First-principles data

## MoSe1.5S0.5 [P63/mmc], random alloy
DFT-HSE06 results
energy gap Eg (VBM → CB at K): 1.53 eV

## In₃.₅Ga₃.₅Te₁₀ [R32], disordered solid solution
DFT-HSE06 results
band gap from the valence band maximum to the conduction band edge near k = (0, 0.6, 0.48): 1.75 eV
gap from the valence-band maximum to the Γ-point conduction-band edge: 1.85 eV